DFT results

Crystal; Space group; Case; Method; Remark; Result; experimental value
C17H14CuN3S; P-1, No. 2; -; r2SCAN+rVV10; -; "Bader volume averaged over N sites 16.0 Å3; Bader volume averaged over H sites 6.2 Å3; Bader volume averaged over Cu sites 13.2 Å3; Bader volume averaged over C sites 10.3 Å3; Bader volume averaged over S sites 25.2 Å3"; -
PbSn4Te5; I4/m; -; r2SCAN; -; formation energy from the elements -0.31 eV per atom; -
CoGa3O6; P-6m2; -; r2SCAN+rVV10; the magnetic order is undecided; "maximum local moment m_max 2.42 μB; μ0M 0.00 T"; -
Fe3PdSb8; P2/m, No. 10; -; r2SCAN; -; "elastic constant C44 45.6 GPa; elastic constant C55 92.6 GPa; elastic constant C66 79.7 GPa; elastic constant C15 -6.5 GPa; elastic constant C25 -8.2 GPa; elastic constant C35 5.6 GPa"; -
MgB2O(OH)6; P42/n; -; r2SCAN shifted to the HSE06 gap; -; "refractive index n (λ → ∞) 1.55; high-frequency dielectric constant ε∞ 2.41; refractive index at a wavelength of 589 nm 1.56; optical birefringence (λ → ∞) 0.004; birefringence at 589 nm 0.004; Abbe number Vd 98"; "MgB2O(OH)6 (pinnoite, P42): size of the birefringence = 0.01 (single crystal, at 589 nm); MgB2O(OH)6 (pinnoite, P42): refractive index = 1.565 (at 589 nm, single tabulated value)"
Mn3Co8Si5; Pm-3m, No. 221; -; r2SCAN; -; "maximum phonon wavenumber 406 cm^-1; first moment of the normalized phonon density of states 264 cm^-1; TD derived from the average phonon frequency 507 K; maximum phonon gap 0 cm^-1; zero-point vibrational energy 49.2 meV/atom; specific heat capacity at constant volume cV (T = 298 K) 0.446 J/g·K"; -
3R-tungsten diselenide; -; 300 K; r2SCAN+rVV10; -; "median speed of heat-carrying phonons along the highest-κ direction 2.3 km s⁻¹; median heat-carrier lifetime in the most thermally conductive direction 44 ps"; -
SrBiO3; C2/c; -; r2SCAN; -; "electron effective mass along a direction 13° from [101] 0.32 m_0; electron effective mass along a direction 14° from [10−1] 0.46 m_0; electron effective mass along the b axis 0.55 m_0"; -
Cs2TeSOF4; Cm, No. 8; -; r2SCAN; -; static dielectric constant ε0 7.7; -
La2H2ClI3; P3m1, No. 156; in the Y2H2ClI3 lattice; HSE06+BSE; doubtful; "Eb (lowest direct exciton) 0.471 eV; first bright exciton energy EX 3.318 eV; index of refraction at 589 nm (excitons included) 2.521"; -
ordered MgTe0.8Se0.2; P3m1, No. 156; -; r2SCAN+rVV10 and r2SCAN; -; "largest squared electromechanical coupling factor for thickness-shear vibration 4.0 %; highest transverse thin-film piezoelectric coefficient e31,f 0.28 C/m²; (e31,f²/ε)_max 1.2 GPa"; -
melt-quenched amorphous silicon lanthanum aluminum oxynitride (La/(Si+La+Al) = 0.36, Al/(Si+La+Al) = 0.13, N/(N+O) = 0.21); -; -; r2SCAN; a learned potential made the glass; formation energy -2.836 eV per atom; -
ordered CaAu2Sn0.5Ge1.5; P-4m2, No. 115; -; r2SCAN; -; "reflectance dip wavelength 570 nm; dip reflectance 41 %"; -
Ra2Cr2OSe2F2; I4/mmm; -; r2SCAN; -; computed band gap 0.00 eV; -
Tl2MnNp2S6; C2/m, No. 12; -; r2SCAN+rVV10 shifted to the HSE06 gap; -; "computed blueshift of the absorption onset from the bandgap 0.03 eV; threshold energy for direct absorption of 10 per micrometer 3.36 eV; 589 nm absorption coefficient due to k-conserving transitions 6.7 per μm; ideal PCE at 0.5 μm absorber thickness (direct transitions only) 21.7 %"; -
strontium disulfate; P-1, No. 2; -; r2SCAN; -; "energy above hull (E_hull) 16 meV/atom; cohesive energy Ec 4.68 eV per atom; ρ 2.32 g/cc"; -
CsP7; Pbcm, No. 57; 600 K; r2SCAN+rVV10; -; "wavenumber below which modes carry 50% of the heat in a polycrystal with 100 nm grains 114 cm^-1; wavenumber below which modes carry 90% of the heat in a polycrystal with 100 nm grains 266 cm^-1"; -
Co3Si; Pm-3m, No. 221; (111) plane strained biaxially by +1.5%; HISS; -; mean atomic volume 11.8 Å3/atom; -
calcite calcium carbonate; -; (10-10) plane strained biaxially by +0.75%; r2SCAN; -; lattice strain Δd/d0 of the (10-10) planes -0.707 %; -
Al2SnSi2; Amm2, No. 38; -; r2SCAN; -; mean atomic volume 20.6 Å3/atom; -
MgPtCl6; C2/m, No. 12; -; r2SCAN + spin-orbit coupling; -; "valence-band spin splitting Δv 0.00 meV; valence-band spin-splitting coefficient α 0.00 eV Å; conduction-band spin splitting 0.00 meV; CB spin-splitting coefficient α 0.00 eV Å"; -
SrPt2Au3; P6/mmm, No. 191; -; r2SCAN; -; "Sr 4d PDOS at EF (states/eV/Sr atom) 0.17; Pt 5d PDOS at EF (states/eV/Pt atom) 0.43; Au 5d PDOS at EF (states/eV/Au atom) 0.14"; -
Ag2SnTe2Se; Cmc21, No. 36; F substitutional on Te (FTe), Δμ at the growth limit of lowest defect ΔHf; r2SCAN+rVV10 with HSE06 band edges; further charges may be stable; "formation energy in the +1 charge state with the Fermi level at the valence band maximum 0.97 eV; formation energy in the -1 charge state with the Fermi level at the valence band maximum 1.60 eV"; -
ordered Cd0.5Zn0.5Se0.75Te0.25; Pm, No. 6; shear strain of +2.25% between the [001] and [010] directions; PBEsol; without LO-TO splitting; highest Γ-point phonon frequency 209 cm^-1; -